Simulation summary

r2SCAN meta-GGA gives HgZnSi2Bi4 (space group I-4) an E_form of 0.24 eV/atom. DFT-LDA gives YRh4P3 (space group P4/mmm) an E_form of -1.05 eV/atom. r2SCAN+D3(BJ) predicts that TiTa2Nb3N6 (space group P3m1) has an E_form of -1.44 eV/atom. r2SCAN meta-GGA predicts that BiAsS3 (space group Pnma) has an E_form of -0.25 eV/atom. LAK gives InAlPAs (space group P2221) (remark: doubtful: it includes the strain energy of another functional's geometry) an E_form of -0.53 eV/atom. r2SCAN meta-GGA predicts that Cs2NbF7 (space group C2/c) has an E_form of -3.36 eV/atom. r2SCAN meta-GGA gives Au2InSn2Si3 (space group P63/mmc) an E_form of 0.18 eV/atom. PET-MAD-S 1.6 (machine-learned potential) gives NaAlTe2 (space group I4/mcm) an E_form of -0.85 eV/atom. DFT-LDA gives MgHgZnSe3 (space group Imm2) an E_form of -0.67 eV/atom. PET-MAD-S 1.6 (machine-learned potential) gives Cd3Sn3Se2Te4 (space group C2/m) an E_form of -0.40 eV/atom. HSE06 hybrid DFT predicts that TiCrIr6 (space group P4/mmm) (remark: doubtful: it includes the strain energy of another functional's geometry) has an E_form of -0.49 eV/atom. PET-OMat-S (machine-learned potential) predicts that YbAu2 (space group P6/mmm) has an E_form of -0.78 eV/atom. DFT-LDA predicts that YV2O6 (space group P-31m) (remark: doubtful: it includes the strain energy of another functional's geometry) has an E_form of -3.05 eV/atom. DFT (PBEsol) predicts that Ni3Al3Ga (space group R-3m) has an E_form of -0.51 eV/atom. PET-OMat-S (machine-learned potential) gives V4W5 (space group I4/mmm) an E_form of -0.07 eV/atom. SCAN gives Ti6PtTe2 (space group P-62m) an E_form of -0.71 eV/atom.